Task: estimate the r²SCAN result for the (001) surface of CaCu3Pt2Ru2O12 (Pmmn, No. 59) (slab: large).
Answer: ΔE_ads(H2O) at the r²SCAN level -1.12 eV, ΔE_ads(NH3) at the r²SCAN level -1.59 eV and ΔEad(H2O) − ΔEad(NH3) from DFT with r²SCAN 0.47 eV

Q: What does r²SCAN give for Y3Cu11 (Immm, No. 71)?
A: The ΔE_ads(H2O) at the r²SCAN level is -0.87 eV, the ΔE_ads(NH3) at the r²SCAN level is -1.05 eV and the ΔEad(H2O) − ΔEad(NH3) from DFT with r²SCAN is 0.178 eV.